DFT results

Crystal; Symmetry; Functional; ε′(633 nm); Imaginary part of the dielectric function at 633 nm
Ru5Nb3; No. 65; r2SCAN; 14; 36
TaO2; Pbca; r2SCAN; 6.3; 16
Sn2CuLa8; No. 12; r2SCAN; -4.5; 19
Sc3NiCu2Al3; P-62m; r2SCAN; -0.42; 22
MgMn4GaC2; P-6m2; r2SCAN; 5.1; 19
GaIrRhV; No. 119; r2SCAN; 17; 31
AlZn5Pt6; No. 71; r2SCAN; -5.5; 13
AlPd5Ge; No. 123; r2SCAN; -7.2; 31
GaIr4Nb3; No. 123; r2SCAN; 14; 24
RuSrP; No. 129; r²SCAN+rVV10; 2.2; 12
Ni6Sc2B; No. 166; r2SCAN; -4.7; 25
GaRhHfSc; No. 99; r2SCAN; 0.64; 19
In2ScLa; No. 123; r2SCAN; -1.8; 26
Ag2ZrMg; No. 123; r2SCAN; -3.9; 7.7
CoMnCrSi; No. 216; r2SCAN; 16; 20
AlPt2LaSi; No. 129; r2SCAN; -3.6; 9.9
AlAu12Ag3; No. 123; r2SCAN; -14; 3.7
ordered ScSe0.25S0.75; No. 221; r2SCAN; -5.4; 2.4
InPd4Sc3; No. 166; r2SCAN; -3.9; 6.8
Al2NbTa2; No. 127; r2SCAN; 4.6; 18
InZn5Sr2; No. 63; r2SCAN; -9.9; 18
Zn5Ag3Sr2; No. 72; r2SCAN; -17; 12
CuLaGe; No. 187; r2SCAN; 4.4; 13
Sn4Cs3Cl12; No. 229; r²SCAN+rVV10; 3.6; 0.07
Zn3ZrHf; No. 63; r2SCAN; 0.06; 13
Ni12Sc2Si7; No. 147; r2SCAN; 0.19; 19
BiIrCa2N; No. 123; r2SCAN; -4.0; 6.5
CrSi2-type NbGe2; -; r2SCAN; 19; 36
MgHf2Ir3; P4/mmm; r2SCAN; 0.72; 22
AuCa2Sb; No. 123; r²SCAN+rVV10; -7.6; 18
ScHf3C4; P2/c; r2SCAN; -2.7; 12
Mg4LaCa3; No. 123; r2SCAN; -7.8; 11